Calculations on Ru4SiGe [Pmn21] with PET-OMat-S (machine-learned potential) yield a cell volume (12 atoms) of 163.6 Å³.
With PBEsol, we obtain for scheelite-type LuO4V [I41/a] a cell volume (Z = 4) of 269.7 Å³.
Calculations on hexagonal B4NP3 [P63mc] with GFN1-xTB (tight binding) yield a cell volume (16 atoms) of 164.8 Å³.
Calculations on rhombohedral manganese sulfide (MnS) [R-3m] with PET-OMat-S (machine-learned potential) yield a cell volume (hexagonal axes) of 92.27 Å³ and a number of atoms in the cell of 6.
Calculations on HfCu4In [F-43m] with r²SCAN yield a cell volume (Z = 4) of 344.9 Å³ and a volume per atom of 14.37 Å³.
Calculations on monoclinic silver cadmium gallium selenide (AgCdGaSe3) [Cm] with r2SCAN+D3(BJ)-ATM yield a cell volume of 310.9 Å³, a number of formula units Z of 2 and a volume per atom of 25.91 Å³.
With r²SCAN, we obtain for cubic Fe2CoNi intermetallic [F-43m] a cell volume (Z = 4) of 181.3 Å³ and a volume per atom of 11.33 Å³.
With r²SCAN, we obtain for tetragonal MgHf2Ir3 intermetallic [P4/mmm] a cell volume of 99.84 Å³ and a number of formula units Z of 1.